rhombohedral RbInO2 [No. 166] / DD-RSH-CAM with spin-orbit coupling / computed excess of the least direct gap over the band gap by DD-RSH-CAM: 0.20 eV